First-principles data

With PBEsol, we obtain for CoAu3Ta4 (space group P-3m1) a unit cell volume of 148.9 Å³ and a number of formula units Z of 1.
Calculations on Cs2 F6 Th1 (space group Fm$\bar{3}$m) with HSE06 yield a unit cell volume of 941.0 Å³ and a number of formula units Z of 4.
Calculations on Ti3MoWAl (space group I4/mmm) with EAM (force field) (remark: doubtful: it relaxed to a cell whose proportions differ from the given one's by over 8%) yield a unit cell volume of 406.5 Å³, a number of atoms in the cell of 24 and a volume per atom of 16.94 Å³.
With r2SCAN+rVV10, we obtain for CsAsTe2 (space group P21/c) a unit cell volume of 611.8 Å³ and a number of atoms in the cell of 16.
Calculations on C3 Ge2 Nb1 Si4 (space group P3m1) with MACE-MPA-0 (machine-learned potential) yield a unit cell volume (Z = 1) of 140.1 Å³.
Calculations on Mg3 O4 Zn1 (space group P$\bar{6}$m2) with SevenNet-0 (machine-learned potential) yield a unit cell volume of 91.64 Å³, a number of formula units Z of 1 and a volume per atom of 11.46 Å³.
Calculations on Fe1 Ni1 O4 Sn1 (space group Imma) with r2SCAN+U yield a unit cell volume of 326.2 Å³, a number of formula units Z of 4 and a volume per atom of 11.65 Å³.
With MS2, we obtain for N2 Nb1 V1 (space group P$\bar{6}$m2) a unit cell volume (4 atoms) of 38.76 Å³ and a volume per atom of 9.689 Å³.
With MEAM (force field), we obtain for Co1 Ni1 (space group Pmmn) a unit cell volume (Z = 2) of 44.04 Å³ and a volume per atom of 11.01 Å³.
With r2SCAN+D4, we obtain for Cd1 Mg1 S1 Se2 Zn1 (space group Cc) a unit cell volume (Z = 4) of 585.8 Å³.
Calculations on C6 Si5 Sn1 (space group P31m) with PET-MAD-S 1.6 (machine-learned potential) yield a unit cell volume (12 atoms) of 134.5 Å³.
With r2SCAN, we obtain for N12 Nb7 V1 (space group Pm) a unit cell volume (Z = 1) of 196.2 Å³.